Task: estimate the r2SCAN meta-GGA result for Ga2AlB2N5 (Cm).
Answer: cell volume V 176.5 Å³, number of formula units Z 2 and volume per atom 8.824 Å³

Q: What does r2SCAN meta-GGA give for MgHf3ZrZn (I4/mmm)?
A: The cell volume V is 508.5 Å³ and the number of formula units Z is 4.